Calculated properties

## junction between Sr0.5Ca0.5Zr0.25Sn0.75O3 and SrSnO3, coherently strained to (001)-oriented SrSnO3
a dielectric-dependent hybrid + SOC results
remark: this method failed a lab check: barrier for electrons
band offset CBM(SrSnO3) − CBM(Sr0.5Ca0.5Zr0.25Sn0.75O3): -1.091 eV

## junction between InAlAs (In fraction 0.3125) and AlAs, coherently strained to (110)-oriented In0.3125Al0.6875As
HSE06 + SOC results
band offset CBM(AlAs) − CBM(In0.3125Al0.6875As): -0.113 eV
band offset VBM(In0.3125Al0.6875As) − VBM(AlAs): 0.117 eV
calculated band gap of In0.3125Al0.6875As: 1.88 eV
calculated band gap of AlAs: 1.89 eV

## junction between InAsP (P fraction 0.875) and In0.6875Al0.3125As0.75P0.25, coherently strained to (001)-oriented InP
HSE06 + SOC results
band offset CBM(In0.6875Al0.3125As0.75P0.25) − CBM(InAs0.125P0.875): 0.135 eV
band offset VBM(InAs0.125P0.875) − VBM(In0.6875Al0.3125As0.75P0.25): -0.134 eV
calculated band gap of InAs0.125P0.875: 1.234 eV
calculated band gap of In0.6875Al0.3125As0.75P0.25: 1.236 eV

## junction between Zn0.8125Cd0.1875S0.1875Se0.8125 and ZnSSe (Se fraction 0.75), coherently strained to (001)-oriented GaAs
HSE06 + SOC results
band offset CBM(ZnS0.25Se0.75) − CBM(Zn0.8125Cd0.1875S0.1875Se0.8125): 0.229 eV
band offset VBM(Zn0.8125Cd0.1875S0.1875Se0.8125) − VBM(ZnS0.25Se0.75): 0.011 eV
calculated band gap of Zn0.8125Cd0.1875S0.1875Se0.8125: 2.183 eV
calculated band gap of ZnS0.25Se0.75: 2.423 eV

## junction between SrTiO3 and CaZr0.75Hf0.25O3, coherently strained to (001)-oriented SrTiO3
a dielectric-dependent hybrid + SOC results
remark: this method failed a lab check: barrier for electrons
band offset CBM(CaZr0.75Hf0.25O3) − CBM(SrTiO3): 2.211 eV

## junction between PbHfO3 and PbZr0.75Sn0.25O3, coherently strained to (001)-oriented PbZr0.75Sn0.25O3
a dielectric-dependent hybrid + SOC results
remark: this method failed a lab check: barrier for electrons
band offset CBM(PbZr0.75Sn0.25O3) − CBM(PbHfO3): 0.119 eV

## junction between GaP and Al0.3125Ga0.6875As0.25P0.75, coherently strained to (110)-oriented GaP
HSE06 + SOC results
band offset CBM(Al0.3125Ga0.6875As0.25P0.75) − CBM(GaP): -0.228 eV
band offset VBM(GaP) − VBM(Al0.3125Ga0.6875As0.25P0.75): -0.051 eV
calculated band gap of GaP: 2.218 eV
calculated band gap of Al0.3125Ga0.6875As0.25P0.75: 1.939 eV

## junction between InAlP (In fraction 0.75) and InAsP (P fraction 0.5625), coherently strained to (001)-oriented AlP0.3125Sb0.6875
HSE06 + SOC results
band offset CBM(InAs0.4375P0.5625) − CBM(In0.75Al0.25P): -0.525 eV
band offset VBM(In0.75Al0.25P) − VBM(InAs0.4375P0.5625): -0.222 eV
calculated band gap of In0.75Al0.25P: 1.631 eV
calculated band gap of InAs0.4375P0.5625: 0.885 eV

## junction between Ge and Al0.5Ga0.5As0.5625P0.4375, coherently strained to (110)-oriented Ge
HSE06 + SOC results
remark: this method failed a lab check: barrier for electrons
band offset CBM(Al0.5Ga0.5As0.5625P0.4375) − CBM(Ge): 0.184 eV

## In0.5Al0.5As0.5P0.5/InP on InP(110)
HSE06 + SOC results
band offset CBM(InP) − CBM(In0.5Al0.5As0.5P0.5): -0.335 eV
band offset VBM(In0.5Al0.5As0.5P0.5) − VBM(InP): 0.063 eV
calculated band gap of In0.5Al0.5As0.5P0.5: 1.657 eV
calculated band gap of InP: 1.384 eV

## junction between β-Al0.5In0.5GaO3 and β-(Al0.375Ga0.625)2O3, coherently strained to (010)-oriented β-Ga2O3
a dielectric-dependent hybrid + SOC results
band offset CBM(β-(Al0.375Ga0.625)2O3) − CBM(β-Al0.5In0.5GaO3): 0.878 eV
calculated band gap of β-Al0.5In0.5GaO3: 4.691 eV
calculated band gap of β-(Al0.375Ga0.625)2O3: 5.781 eV

## In0.3125Al0.6875As/InAs0.4375P0.5625 on InAs0.4375P0.5625(001)
HSE06 + SOC results
band offset CBM(InAs0.4375P0.5625) − CBM(In0.3125Al0.6875As): -0.660 eV
band offset VBM(In0.3125Al0.6875As) − VBM(InAs0.4375P0.5625): 0.0208 eV
calculated band gap of In0.3125Al0.6875As: 1.52 eV
calculated band gap of InAs0.4375P0.5625: 0.876 eV

## junction between β-(Al0.625Ga0.375)2O3 and β-Al0.25In0.25Ga1.5O3, coherently strained to (010)-oriented β-Ga2O3
a dielectric-dependent hybrid + SOC results
band offset CBM(β-Al0.25In0.25Ga1.5O3) − CBM(β-(Al0.625Ga0.375)2O3): -1.297 eV
calculated band gap of β-(Al0.625Ga0.375)2O3: 6.367 eV
calculated band gap of β-Al0.25In0.25Ga1.5O3: 5.016 eV

## junction between In0.0625Al0.75Ga0.1875N and AlN, coherently strained to (0001)-oriented AlN
HSE06 + SOC results
band offset CBM(AlN) − CBM(In0.0625Al0.75Ga0.1875N): 0.754 eV
calculated band gap of In0.0625Al0.75Ga0.1875N: 4.446 eV
calculated band gap of AlN: 5.636 eV

## junction between InAlSb (In fraction 0.25) and In0.875Al0.125As0.875Sb0.125, coherently strained to (001)-oriented InAs
HSE06 + SOC results
band offset CBM(In0.875Al0.125As0.875Sb0.125) − CBM(In0.25Al0.75Sb): -1.194 eV
band offset VBM(In0.25Al0.75Sb) − VBM(In0.875Al0.125As0.875Sb0.125): 0.346 eV
calculated band gap of In0.25Al0.75Sb: 1.226 eV
calculated band gap of In0.875Al0.125As0.875Sb0.125: 0.378 eV

## junction between ZnS and ZnMgS (Zn fraction 0.875), coherently strained to (001)-oriented ZnS
HSE06 + SOC results
band offset CBM(Zn0.875Mg0.125S) − CBM(ZnS): -0.024 eV
band offset VBM(ZnS) − VBM(Zn0.875Mg0.125S): 0.107 eV
calculated band gap of ZnS: 3.388 eV
calculated band gap of Zn0.875Mg0.125S: 3.471 eV

## junction between In0.0625Al0.125Ga0.8125As and In0.75Ga0.25As0.3125P0.6875, coherently strained to (001)-oriented GaAs
HSE06 + SOC results
band offset CBM(In0.75Ga0.25As0.3125P0.6875) − CBM(In0.0625Al0.125Ga0.8125As): -0.235 eV
band offset VBM(In0.0625Al0.125Ga0.8125As) − VBM(In0.75Ga0.25As0.3125P0.6875): 0.0928 eV
calculated band gap of In0.0625Al0.125Ga0.8125As: 1.36 eV
calculated band gap of In0.75Ga0.25As0.3125P0.6875: 1.22 eV

## Ge/Si0.40625Ge0.59375 on Ge(001)
HSE06 + SOC results
band offset CBM(Si0.40625Ge0.59375) − CBM(Ge): -0.243 eV
band offset VBM(Ge) − VBM(Si0.40625Ge0.59375): 0.238 eV
calculated band gap of Ge: 0.716 eV
calculated band gap of Si0.40625Ge0.59375: 0.710 eV

## junction between InAlN (In fraction 0.125) and AlN, coherently strained to (10−10)-oriented AlN
HSE06 + SOC results
band offset CBM(AlN) − CBM(In0.125Al0.875N): 0.790 eV
calculated band gap of In0.125Al0.875N: 4.61 eV
calculated band gap of AlN: 5.64 eV

## junction between CaZrO3 and LaSc0.5Lu0.5O3, coherently strained to (001)-oriented CaZrO3
a dielectric-dependent hybrid + SOC results
remark: this method failed a lab check: barrier for electrons
band offset CBM(LaSc0.5Lu0.5O3) − CBM(CaZrO3): 1.102 eV

## junction between InAlAs (In fraction 0.8125) and AlAsSb (Sb fraction 0.8125), coherently strained to (001)-oriented InAs
HSE06 + SOC results
band offset CBM(AlAs0.1875Sb0.8125) − CBM(In0.8125Al0.1875As): 1.056 eV
band offset VBM(In0.8125Al0.1875As) − VBM(AlAs0.1875Sb0.8125): -0.173 eV
calculated band gap of In0.8125Al0.1875As: 0.589 eV
calculated band gap of AlAs0.1875Sb0.8125: 1.472 eV

## junction between InP and InAs, coherently strained to (110)-oriented InP
HSE06 + SOC results
band offset CBM(InAs) − CBM(InP): -0.397 eV
band offset VBM(InP) − VBM(InAs): -0.613 eV
calculated band gap of InP: 1.384 eV
calculated band gap of InAs: 0.375 eV
lab value: the interface of InP with InAs: conduction band offset 0.5 eV (InP's edge is the higher)

## junction between AlAsP (P fraction 0.6875) and ZnS0.6875Se0.0625Te0.25, coherently strained to (110)-oriented Ge
HSE06 + SOC results
remark: this method failed a lab check: barrier for electrons
band offset CBM(ZnS0.6875Se0.0625Te0.25) − CBM(AlAs0.3125P0.6875): 0.018 eV

## β-Al1.5Ga0.5O3/β-Al1.25In0.25Ga0.5O3 on β-Al1.5Ga0.5O3(010)
a dielectric-dependent hybrid + SOC results
band offset CBM(β-Al1.25In0.25Ga0.5O3) − CBM(β-Al1.5Ga0.5O3): -0.888 eV
calculated band gap of β-Al1.5Ga0.5O3: 7.064 eV
calculated band gap of β-Al1.25In0.25Ga0.5O3: 6.192 eV

## Al0.375Ga0.625P/AlP on GaP(001)
HSE06 + SOC results
band offset CBM(AlP) − CBM(Al0.375Ga0.625P): -0.391 eV
band offset VBM(Al0.375Ga0.625P) − VBM(AlP): 0.380 eV
calculated band gap of Al0.375Ga0.625P: 2.215 eV
calculated band gap of AlP: 2.204 eV

## junction between AlGaSb (Al fraction 0.375) and GaSb, coherently strained to (001)-oriented InAs0.875P0.125
HSE06 + SOC results
band offset CBM(GaSb) − CBM(Al0.375Ga0.625Sb): -0.264 eV
band offset VBM(Al0.375Ga0.625Sb) − VBM(GaSb): -0.164 eV
calculated band gap of Al0.375Ga0.625Sb: 1.05 eV
calculated band gap of GaSb: 0.627 eV

## Zn0.25Cd0.75S/Zn0.0625Mg0.9375S on Zn0.25Cd0.75S(001)
HSE06 + SOC results
band offset CBM(Zn0.0625Mg0.9375S) − CBM(Zn0.25Cd0.75S): 1.180 eV
band offset VBM(Zn0.25Cd0.75S) − VBM(Zn0.0625Mg0.9375S): 0.797 eV
calculated band gap of Zn0.25Cd0.75S: 2.310 eV
calculated band gap of Zn0.0625Mg0.9375S: 4.286 eV

## junction between InAs0.8125P0.0625Sb0.125 and GaSb, coherently strained to (001)-oriented GaSb
HSE06 + SOC results
band offset CBM(GaSb) − CBM(InAs0.8125P0.0625Sb0.125): 0.844 eV
band offset VBM(InAs0.8125P0.0625Sb0.125) − VBM(GaSb): -0.431 eV
calculated band gap of InAs0.8125P0.0625Sb0.125: 0.176 eV
calculated band gap of GaSb: 0.589 eV

## junction between CaZrO3 and Sr0.5Ca0.5Hf0.25Ti0.75O3, coherently strained to (001)-oriented CaZrO3
a dielectric-dependent hybrid + SOC results
remark: this method failed a lab check: barrier for electrons
band offset CBM(Sr0.5Ca0.5Hf0.25Ti0.75O3) − CBM(CaZrO3): -1.89 eV

## junction between In0.75Ga0.25As0.8125Sb0.1875 and InAsSb (Sb fraction 0.0625), coherently strained to (110)-oriented GaSb
HSE06 + SOC results
band offset CBM(InAs0.9375Sb0.0625) − CBM(In0.75Ga0.25As0.8125Sb0.1875): -0.032 eV
band offset VBM(In0.75Ga0.25As0.8125Sb0.1875) − VBM(InAs0.9375Sb0.0625): 0.149 eV
calculated band gap of In0.75Ga0.25As0.8125Sb0.1875: 0.093 eV
calculated band gap of InAs0.9375Sb0.0625: 0.209 eV

## β-Al0.25In0.25Ga1.5O3/β-Al0.25Ga1.75O3 on β-Al0.25Ga1.75O3(001)
a dielectric-dependent hybrid + SOC results
band offset CBM(β-Al0.25Ga1.75O3) − CBM(β-Al0.25In0.25Ga1.5O3): 0.216 eV
calculated band gap of β-Al0.25In0.25Ga1.5O3: 5.082 eV
calculated band gap of β-Al0.25Ga1.75O3: 5.297 eV

## junction between InAlSb (In fraction 0.125) and AlSb, coherently strained to (001)-oriented InAs
HSE06 + SOC results
band offset CBM(AlSb) − CBM(In0.125Al0.875Sb): 0.001 eV
band offset VBM(In0.125Al0.875Sb) − VBM(AlSb): 0.103 eV
calculated band gap of In0.125Al0.875Sb: 1.315 eV
calculated band gap of AlSb: 1.419 eV